DFT-PBEsol predicts that ZnAlInTiO6 in R3, rhombohedral has a cell volume (hexagonal axes, Z = 3) of 314.3 Å³.

DFT-r2SCAN predicts that In4GaN4Sb in R3m, rhombohedral has a cell volume (hexagonal axes) of 541.2 Å³ and a number of formula units Z of 3.

SCAN gives Al2SbAs in P-4m2 a cell volume of 103.8 Å³, a number of formula units Z of 1 and a volume per atom of 25.96 Å³.

r2SCAN+U gives Na3TlFe2O6 in C2/m a cell volume (24 atoms) of 277.9 Å³.

DFT-r2SCAN predicts that Ba3SrCa2Mo2O12 in P-4m2 has a cell volume of 291.6 Å³ and a number of atoms in the cell of 20.

DFT-r2SCAN gives SiP2N4S in P-1, triclinic a cell volume (32 atoms) of 449.9 Å³.

GFN1-xTB (tight binding) gives ordered Ga0.5Al0.5As0.75P0.25 in Fmm2, orthorhombic a cell volume (32 atoms) of 719.2 Å³.

PET-OMat-S (machine-learned potential) predicts that LaPt2GeSn in Pmm2 has a cell volume (10 atoms) of 215.7 Å³ and a volume per atom of 21.57 Å³.